{"formula": "orthorhombic yttrium copper indium telluride Y2CuInTe4", "sg": "No. 63", "xc": "HSE", "calculated band gap [eV]": 0.77}